Compound	Space group	System	Functional	Remark	Result
two-layer Ta₃SiTe₆ slab	-	-	r2SCAN+rVV10	-	normal stiffness 61.7 GPa/nm; tangential stiffness 17.8 GPa/nm; interlayer gap between outermost atomic planes 3.31 angstrom
Hf₂TiGeC₄	P3m1	on the lattice of Hf2TiSiC4	HSE	-	calculated minimum direct band gap 1.898 eV
La₂TeS₂	Immm	-	HSE	-	calculated VBM–CBM gap 2.7 eV
AgInS2	P-4m2	temperature: 600, bands: hse06, carriers: holes, doping: 19	strained cells' stresses (r2SCAN+rVV10)	-	longitudinal elastic constant supplied to AMSET 82 GPa
Hf₃Zr₃MnSb₂ (hafnium zirconium manganese antimonide)	P6̄2m	-	r²SCAN	-	NN Hf–Mn separation 2.63 angstrom; NN Hf–Sb separation 2.99 angstrom; NN Zr–Sb separation 3.01 angstrom
Mg4PdZn2	R-3m	-	r²SCAN	-	average Bader volume of Mg 7.3 Å3; average Bader volume of Pd 30.8 Å3; average Bader volume of Zn 34.7 Å3
intermetallic Au₃Cu	Pm3̄m	Ta_Au, 1 in 24	HSE	-	density of electronic states g(E) within roughly 0.4 eV on either side of the Fermi level 0.306 states/eV per atom
La₆CoSn₂S₁₄ (lanthanum cobalt tin sulfide)	P3	-	r²SCAN	-	net magnetization 0.1 μ_B/atom
Sr9Cu2Zn4O14	C2/m	(100) surface	r²SCAN	-	E_vac − E_VBM 3.3 eV
CaRh₆Ge₃Sb	P6̄m2	-	r²SCAN	-	4d orbital population per Rh atom (occupied states) 8.5; DOS-weighted average of E − E_F over occupied Rh 4d states -2.59 eV; 4s orbital population per Ge atom (occupied states) 1.4; DOS-weighted average of E − E_F over occupied Ge 4s states -9.24 eV; 4p orbital population per Ge atom (occupied states) 2.7; DOS-weighted average of E − E_F over occupied Ge 4p states -3.81 eV
Y2Ir2Al	C2/c	-	r²SCAN	-	CIELAB lightness L* 73; CIELAB a* 4; colour coordinate b* -1; C* (CIELAB color) 4
MgBe₂Te₃ (magnesium beryllium telluride)	Cc	Beᵢ	DD-RSH-CAM	further charges may be stable	(2+/0) thermodynamic transition level above the valence band edge 1.95 eV; (2+/0) thermodynamic transition level below the conduction band edge 1.14 eV; (0/2-) thermodynamic transition level above the valence band edge 2.37 eV; (0/2-) thermodynamic transition level below the conduction band edge 0.72 eV
BiSnBS₄	P2₁	electron transport	r2SCAN+SOC	-	absolute Seebeck coefficient S(T = 900 K) at doping level N = 1e+18 cm⁻³ -771 uV/K; absolute Seebeck coefficient S(T = 900 K) at doping level N = 1e+19 cm⁻³ -577 uV/K; absolute Seebeck coefficient S(T = 900 K) at doping level N = 1e+20 cm⁻³ -379 uV/K; absolute Seebeck coefficient S(T = 900 K) at doping level N = 1e+21 cm⁻³ -182 uV/K
Fm-3m MgO(100) on P63/mmc SrCuAs(10-10)	-	-	r2SCAN+rVV10	-	work of separation W_sep 0.621 J m-2; shortest interatomic distance across the interface 2.04 angstrom; interfacial dipole -0.985 eV
intermetallic Zr₂Ti₂Co₂In₅	P2/m	-	r²SCAN	-	elastic constant C44 69.5 GPa; elastic constant C55 51.0 GPa; elastic constant C66 72.5 GPa; elastic constant C15 -18.5 GPa; elastic constant C25 1.1 GPa; elastic constant C35 13.6 GPa
SnGe₄SSe₄	Cm	neutral Seᵢ, 30-atom cell	LDA	-	calculated occupied-unoccupied gap 0.180 eV
(100) C₁₂H₈Cl₂CoN₄S₂ surface	P1̄	terminated by a half-occupied layer of H, with CH (out of C₂HS), Cl, a half-occupied layer of C, CS, H, C, N, HN, C, C, Co, C, C, HN, N, C, H, H, CS, Cl, 2 C, Cl, H, C, C₂HS, 2 C, N, 2 H and CHN beneath, from the bulk band edges	r2SCAN+rVV10	-	E_vac − E_VBM 4.9 eV
Li₃Pu₃TaS₈ (lithium plutonium tantalum sulfide)	R3̄m	-	r²SCAN	-	Drude plasma frequency 1.15 eV; root-mean-square Fermi velocity 1.52 ×10⁵ m/s; bulk resistivity × electron mean free path 72.2 ×10⁻¹⁶ Ω m²; smallest principal plasma frequency 0.49 eV; largest intraband plasma frequency 1.37 eV; ρ_0λ along the best axis 51.4 ×10⁻¹⁶ Ω m²
Ga₂SbSe₄	P4/nnc	Hᵢ	r2SCAN+rVV10 with HSE06 band edges	-	(1+/0) thermodynamic transition level above the valence band edge 1.07 eV; (1+/0) thermodynamic transition level below the conduction band edge 1.41 eV; (0/1-) thermodynamic transition level above the valence band edge 1.72 eV; (0/1-) thermodynamic transition level below the conduction band edge 0.76 eV
intermetallic W₃TaRh₂	Fmm2	-	LDA	doubtful: it includes the strain energy of another functional's geometry	ΔH_f 0.1 eV atom⁻¹
La2Ir3Al9	Cmcm	-	r²SCAN	-	3p orbital population per Al atom (occupied states) 2.1; DOS-weighted average of E − E_F over occupied Al 3p states -3.47 eV
Ba₂TiS₄ (barium titanium sulfide)	Pnma	Al_Ti, in the growth that favours it most	r2SCAN+rVV10 with HSE06 band edges	further charges may be stable	charge-state +1 formation energy (E_F at the VB maximum) -0.10 eV; charge-state -1 formation energy (E_F at the VB maximum) 1.50 eV
intermetallic Al₅PtNi₂	I4/mmm	-	HSEsol	-	calculated VBM–CBM gap 0.0 eV
Ba₂PdO₃ (barium palladium oxide)	Immm	(110) surface plane, terminated by a half-occupied layer of O, with Ba₂PdO₂ beneath, from the bulk band edges	r²SCAN	-	surface electron affinity (EA) 3.3 eV
2H-tungsten diselenide	-	N_Se–V_W	HSE	shallow levels aren't counted	min. stable charge state -3 e
Zr₅Ga₂Sb (zirconium gallium antimonide)	I4/mcm	-	r²SCAN	-	elastic constant C11 214 GPa; elastic constant C12 74.3 GPa; elastic constant C13 78.7 GPa; elastic constant C33 175 GPa; elastic constant C44 65.2 GPa; elastic constant C66 70.9 GPa
CaPb2Te3	Immm	-	GGA-PBEsol	-	harmonic mean of the directional hole effective masses 0.149 m0
YFe₄B (yttrium iron boride)	P6/mmm	-	r²SCAN	-	ε_2^inter(0.5 eV) 62; ε_2^inter(0.75 eV) 41; ε_2^inter(1 eV) 36; ε_2^inter(1.25 eV) 32; ε_2^inter(1.5 eV) 29; ε_2^inter(2 eV) 22
MnCo₂CuN (manganese cobalt copper nitride)	P4/mmm	-	HSE	-	wavenumber of the lowest-lying optical phonon at the Brillouin zone centre (negative if imaginary) 156.1 cm-1
intermetallic Sr₃Pd₂Sn₃	C2/m	-	r²SCAN	-	strontium 4d density of states at the Fermi energy per eV per strontium atom 0.32; palladium 4d density of states at the Fermi energy per eV per palladium atom 0.27; tin 5s density of states at the Fermi energy per eV per tin atom 0.051; tin 5p density of states at the Fermi energy per eV per tin atom 0.71
KNdO2	R-3m	+1.5% biaxial strain in the (10-10) plane, other dimensions held	PBEsol+SOC	-	calculated VBM–CBM gap 0.0 eV
intermetallic MoFeIrPb	R3m	-	PBEsol+DMFT	-	largest paramagnetic-state d-shell local moment at long times 2.512 μ_B; maximum equal-time d-shell moment 2.739 μ_B